DFT results

[GGA-PBEsol] La2Ir (P-3m1, No. 164), neutral La self-interstitial, La-rich case, periodic cell with 27 atoms: E_f = 1.56 eV
[r²SCAN] Gd3Ir (001) surface (Pnma, No. 62), top layer 2 Gd, then Gd: local magnetic moment of the topmost Gd atoms = 7.22 Bohr magnetons
[r2SCAN+rVV10] Ru (0001) [P63/mmc]/Sr3SiO (100) [Pnma] junction: minimum distance across the interface d_min = 2.42 Å, potential step due to the interface dipole = 3.02 eV
[r2SCAN with spin–orbit coupling] RaB2C2 (I4/mcm, No. 140): magnitude of the valence-band spin splitting = 0.00 meV, valence-band spin-splitting constant = 0.00 eV Å, spin-orbit-induced spin splitting in the conduction band = 0.00 meV, spin-splitting strength α in the conduction band = 0.00 eV Å
[r²SCAN] Zr5Pt2.25Sb0.75 (P63/mcm, No. 193), disordered solid solution: ΔH_mix = 16.2 meV atom⁻¹, interaction parameter Ω = 0.231 eV per shared site, net magnetic spin moment μ_spin = 0.00 μB/atom, ρ = 9.93 g/cm^3, relative volume deviation from Vegard's law = 0.3 %
[r2SCAN+rVV10] Sc6Bi5Sb (C2/m, No. 12): average QTAIM atomic volume of Sc = 12.6 Å3, average QTAIM atomic volume of Bi = 40.5 Å3, average QTAIM atomic volume of Sb = 39.6 Å3
[r2SCAN+rVV10] BaAg2SnSe2S2 (C2, No. 5): density-of-states mass of conduction electrons = 0.30 m₀, CB effective density of states at 300 K = 4.1e+18 cm⁻³, energy separation between the two lowest conduction bands = 1.44 eV, mh* = 0.42 m₀, mh* (DOS) = 0.44 m₀, effective density of states at the valence band edge at 300 K = 7.3e+18 cm⁻³
[r²SCAN] D019 CeAl3: average partial charge on cerium by Bader partitioning = 1.17 e, average partial charge on aluminum by Bader partitioning = -0.39 e
[optB88-vdW] CaCu2O2 (I41/amd, No. 141): average electron effective mass = 0.24 m₀
[r²SCAN] La2TiTaN5 (Cmc21, No. 36): atomization energy per atom with SOC = 6.45 eV atom⁻¹
[r2SCAN+U] fayalite (Fe2SiO4): Fe 3d PDOS per atom integrated over occupied states = 6.2, band center ε_3d − E_VBM of occupied Fe states = -3.44 eV, Si 3p PDOS per atom integrated over occupied states = 0.9, band center ε_3p − E_VBM of occupied Si states = -6.20 eV, O 2p PDOS per atom integrated over occupied states = 5.2, band center ε_2p − E_VBM of occupied O states = -4.68 eV
[r²SCAN] Ag2Zn3Al (C2/m, No. 12): colour parameter L* = 91, colour parameter a* = 1, CIELAB b* = -1, CIELAB chroma C* = 1
[r²SCAN] Ba3Sr2InAl5 (P-6m2, No. 187): plasma frequency ωp = 2.26 eV, root-mean-square Fermi velocity = 3.49 ×10⁵ m/s, ρλ = 37.6 ×10⁻¹⁶ Ω m², lowest Drude plasma frequency = 1.98 eV, ωp,max = 2.39 eV, ρ0λ along the best axis = 33.5 ×10⁻¹⁶ Ω m²
[r2SCAN+rVV10] Y2NiSb4 (P-4m2, No. 115): G = 39.2 GPa, E-modulus = 101 GPa, lateral contraction ratio ν = 0.28, ρ = 6.97 g/cm^3, bulk modulus B = 76.8 GPa, universal anisotropy factor AU = 0.44
[r²SCAN] NiC2N4H2 (Pnnm, No. 58): elastic stiffness constant C44 = 12.0 GPa, elastic stiffness constant C55 = 3.6 GPa, elastic stiffness constant C66 = 61.6 GPa
[TASK] Cd4S3Se (Pm, No. 6): calculated energy band gap = 2.39 eV
[r2SCAN with HSE06 band edges] BaSiN2 (Cmce, No. 64), Ce dopant on a Ba site: unpaired-spin count for q = +2 = 0.00, unpaired-spin count for q = +1 = 1, unpaired-spin count for q = 0 = 2, unpaired-spin count for q = -1 = 3
[HSE] tetragonal KN3: calculated minimum direct band gap = 5.52 eV
[r2SCAN+rVV10] La6PSe5 (C2/m): ρ × λ (worst axis) = 21.0 ×10⁻¹⁶ Ω m²
[r²SCAN] Ti2SiP3 (P-4m2, No. 115): enthalpy of formation = -0.82 eV atom⁻¹
[GGA-PBEsol] Ti4SiC2S (P-6m2), neutral Si vacancy, 32-atom cell: mean density of states in a window of roughly ±0.4 eV centred on EF = 0.407 states/eV per atom
[r2SCAN+SOC] LiYbRhSb (F-43m, No. 216) (remark: 4f moments left out): mean density of states in a window of roughly ±0.2 eV centred on EF = 0.595 states/eV per atom, largest local magnetic moment (spin contribution) = 0.010 Bohr magnetons
[optB86b-vdW] Zn2Mg2SeTe3 (R3m, No. 160): cell volume per atom = 29.4 A^3/atom
[HSE] NdPSe4 (P-1, No. 2) (remark: 4f levels left out): calculated minimum direct band gap = 2.05 eV